Computed values

Within r2SCAN meta-GGA, tetragonal LaPtGe<sub>3</sub> (space group I4mm) (uniaxially strained by -1.5% along [001]) is found to have a frequency of the lowest Γ-point optical mode (negative values denote imaginary frequencies) of 78.08 cm^-1.

Within r2SCAN meta-GGA, AlN (space group P42/mnm) (+1% biaxial strain in the (110) plane) is found to have a frequency of the lowest Γ-point optical mode (negative values denote imaginary frequencies) of 134.2 cm^-1, an orientation-averaged phonon thermal conductivity at 300 K of 229.7 W m-1 K-1, an in-plane (⊥ c) lattice thermal conductivity at 300 K of 199.3 W m-1 K-1, a lattice contribution to the c-axis thermal conductivity at 300 K of 290.6 W m-1 K-1 and an orientation-averaged phonon thermal conductivity at 300 K for isotopically pure material of 229.9 W m-1 K-1. Experiment gives unstrained AlN (hexagonal, P63mc) a thermal conductivity of 285 W/(m K). Experiment gives unstrained AlN (wurtzite, P63mc) a thermal conductivity of 260 W/(m K).

cubic Co<sub>8</sub>N (space group Fm-3m) (keeping the Mn<sub>8</sub>N lattice) was studied in r2SCAN meta-GGA, where its frequency of the lowest Γ-point optical mode (negative values denote imaginary frequencies) equals 80.30 cm^-1.

Within r2SCAN meta-GGA, Ni3Sn4 (space group C2/m) (at 5 GPa) is found to have a frequency of the lowest Γ-point optical mode (negative values denote imaginary frequencies) of 102.1 cm^-1.

Within r2SCAN meta-GGA, TiNbTa4 (space group F-43m) (on the lattice of TiNbCr4) is found to have a frequency of the lowest Γ-point optical mode (negative values denote imaginary frequencies) of 52.55 cm^-1.

monoclinic Si<sub>6</sub>GeCSn<sub>4</sub> (space group C2) (under biaxial strain of +1.2% in the (001) plane) was studied in PET-MAD-S 1.6 (machine-learned potential), where its frequency of the lowest Γ-point optical mode (negative values denote imaginary frequencies) equals 79.99 cm^-1.

Within MACE-MPA-0+D3(BJ) (machine-learned potential), orthorhombic LiMgGaO<sub>3</sub> (space group Imm2) is found to have a frequency of the lowest Γ-point optical mode (negative values denote imaginary frequencies) of 214.3 cm^-1.

tetragonal LaTi<sub>2</sub>Zn (space group P4mm) was studied in PET-OMat-S (machine-learned potential), where its frequency of the lowest Γ-point optical mode (negative values denote imaginary frequencies) equals 82.97 cm^-1.